Computed values

BaRuAs (space group P4/nmm, tetragonal) by r2SCAN+rVV10 -> ħω_p (intraband, unscreened) 2.29 eV, smallest principal value of unscreened ħω_p 1.84 eV, lowest-energy plasmon 10.24 eV, solar absorptivity of the opaque material 58 %, T_vis of a 10 nm film 46 %, energy width ΔE of the hyperbolic window 0.00 eV
ordered CaAuAs0.5P0.5 (space group P-6m2, hexagonal) by r2SCAN -> EFG tensor eigenvalue V_zz for Ca 0.07 ×10²¹ V/m², electric field gradient asymmetry η at the calcium nucleus 0.00, magnitude of the Ca quadrupole coupling constant 0.066 MHz, highest Ca NQR frequency 0.014 MHz, EFG tensor eigenvalue V_zz for As -12.9 ×10²¹ V/m², electric field gradient asymmetry η at the arsenic nucleus 0.00
SrFe2(SeO3)4 (space group P2/m), at 300 K by r2SCAN+U -> median MFP of heat-carrying phonons 28 nm, median speed of heat-carrying phonons 2.7 km s⁻¹, median phonon lifetime (heat-carrying modes) 10 ps
C15H13HgNOS2 (space group Cc, monoclinic) by r2SCAN+rVV10 -> H–C nearest-neighbor distance 1.08 Å, C–O nearest-neighbor distance 1.24 Å, N–C nearest-neighbor distance 1.33 Å, C–C nearest-neighbor distance 1.37 Å, C–S nearest-neighbor distance 1.73 Å, Hg–C nearest-neighbor distance 2.08 Å
BaGa2Te4 (space group Cccm, orthorhombic), at T = 300 K by r2SCAN+rVV10 -> κ-weighted median phonon group velocity for transport along the least conductive direction 1.0 km s⁻¹, median lifetime of phonons carrying heat along the worst-conducting direction 25 ps
GdRh5 (space group P6/mmm, hexagonal) by r2SCAN -> volume-specific absorption cross-section σ_abs/V of a small sphere in H₂O (400–700 nm) 12 μm²/μm³, volume-specific absorption cross-section σ_abs/V of a small sphere in H₂O (700–1350 nm) 3.1 μm²/μm³
SnO2 (space group Pbcn, orthorhombic) by r2SCAN -> compliance coefficient S11 (0 K) 7.26 1/TPa, compliance coefficient S22 (0 K) 5.24 1/TPa, compliance coefficient S33 (0 K) 3.83 1/TPa, compliance coefficient S12 (0 K) -3.02 1/TPa, compliance coefficient S13 (0 K) -1.90 1/TPa, compliance coefficient S23 (0 K) -0.61 1/TPa
ordered Ga0.75Al0.25Se0.5S0.5 (space group P3m1, trigonal) by r2SCAN+D3(BJ) -> directionally averaged hole effective mass (harmonic mean) 0.460 m₀
Ti3TaMo (space group C2/m, monoclinic) by r2SCAN -> theoretical band gap 0.00 eV
Si-I, germanium on a lattice site neighboring an interstitial nitrogen atom by r2SCAN -> E_bind for Ge(Si)^{0} + N(i)^{+1} ⇌ (Ge(Si)-N(i))^{+1} (isolated defects minus complex) 0.10 eV, E_bind for Ge(Si)^{0} + N(i)^{0} ⇌ (Ge(Si)-N(i))^{0} (isolated defects minus complex) 0.08 eV, E_bind for Ge(Si)^{0} + N(i)^{-1} ⇌ (Ge(Si)-N(i))^{-1} (isolated defects minus complex) 0.02 eV
xenotime YPO4, (1 0 0) face by r2SCAN -> surface formation energy 0.76 J/m^2
CaScAu4 (space group P4/mmm, tetragonal) by r2SCAN -> (ρλ)_max (worst transport axis) 15.8 ×10⁻¹⁶ Ω m²
FeTaTe2 (space group Cm, monoclinic) by r2SCAN+rVV10 -> in-plane electron effective mass 1.1 m₀, electron density-of-states effective mass 2.8 m₀, effective density of states in the conduction band at room temperature 1.1e+20 cm^-3, energy offset of the next same-spin conduction band 0.53 eV, effective hole mass 1.3 m₀, effective hole mass in the layer plane 1.0 m₀
ZnMoN2 (space group P6_3mc, hexagonal) by HSE06 -> theoretical min. direct gap 2.11 eV
YCu3(OH)6Cl3 (space group P-3m1, trigonal) by r2SCAN -> one-dimensional rms displacement of Y atoms at 298 K 0.097 Å, one-dimensional rms displacement of Cu atoms at 298 K 0.102 Å, one-dimensional rms displacement of O atoms at 298 K 0.095 Å, one-dimensional rms displacement of H atoms at 298 K 0.163 Å, one-dimensional rms displacement of Cl atoms at 298 K 0.140 Å
VRh4Zn3 (space group R-3m) by r2SCAN -> plasma frequency ω_p 3.13 eV, rms electron group velocity at E_F 3.49 ×10⁵ m/s, ρ_0 × λ 18.4 ×10⁻¹⁶ Ω m², smallest principal plasma frequency 2.57 eV, largest principal value of ω_p 3.38 eV, electrical resistivity times electron mean free path (ρ·λ) for transport along the best axis 15.9 ×10⁻¹⁶ Ω m²